Calculated properties

* Ca2CrRuO6 (space group P2_1/m, monoclinic): r2SCAN+U total spin moment 0.00 μB/formula unit
* CuCoSiS4 (space group Imma): r²SCAN total spin moment 0.00 μB/formula unit
* YbCu4Ag (space group F-43m, cubic): r²SCAN total spin moment 0.00 μB/formula unit
* Sr2CoAuP2 (space group P-6m2, hexagonal): WC (remark: doubtful; another spin order may be lower) total spin moment 1.16 μB/formula unit
* IrPd12Cu7Au12 (space group Pm-3m, cubic): r²SCAN total spin moment 0.00 μB/formula unit
* NdCu2Sn2 (space group C2/m, monoclinic): r2SCAN+rVV10 (remark: 4f moments left out) total spin moment 0.00 μB/formula unit
* Cs2PdSe2 (space group P21/m): r2SCAN+rVV10 total spin moment 0.00 μB/formula unit
* Er2RhSi3 (space group P63/mmc): r2SCAN+rVV10 (remark: 4f moments left out) total spin moment 0.00 μB/formula unit
* Ti8C2N5 (space group P4_12_12, tetragonal): r²SCAN total spin moment 0.00 μB/formula unit
* KMnBr3 (space group I4/mcm, tetragonal): r2SCAN+U+rVV10 total spin moment 0.00 μB/formula unit
* Ni8Cu3Ga4Sn2Ge2 (space group Pm, monoclinic): r²SCAN total spin moment 0.00 μB/formula unit
* HfNbHS4 (space group P6_3/mmc, hexagonal): r2SCAN+D4 total spin moment 0.00 μB/formula unit
* RhCo2Ni (space group I4/mmm, tetragonal): r²SCAN total spin moment 5.67 μB/formula unit
* CrS (space group P6_3/mmc, hexagonal): r2SCAN+rVV10 (remark: not the ground state) total spin moment 3.95 μB/formula unit
* hexagonal Laves phase TiFe2: AM05 total spin moment 1.09 μB/formula unit
* Heusler Rh2MnGe (space group Fm-3m, cubic): r2SCAN+D3 total spin moment 5.01 μB/formula unit